At the HSE06 level, the B_Si–F_O pair in α-quartz silicon dioxide (space group P3221, No. 154) (remark: B_Si–F_O(-2) has rearranged away from the named sites) shows a magnetic moment (q = -2) of 0 Bohr magnetons. At the r²SCAN+rVV10 with HSE06 band edges level, the As_S defect in Rb2S2 (dirubidium disulfide) (space group P-62m, No. 189) (Wyckoff site 4h, x = 1/3, y = 2/3, z = 0.18) shows a number of unpaired electrons (q = +1) of 2, a number of unpaired electrons (q = 0) of 1 and a number of unpaired electrons (q = -1) of 0.00.